Calculated properties

| crystal | space group | system | method | E_vac − E_VBM (DD-RSH-CAM) [eV] | E_vac − E_CBM (DD-RSH-CAM) [eV] |
|---|---|---|---|---|---|
| TlPO4 | Cmcm | (112) surface | DD-RSH-CAM, as a correction to r²SCAN+rVV10 | 10.38 | 6.25 |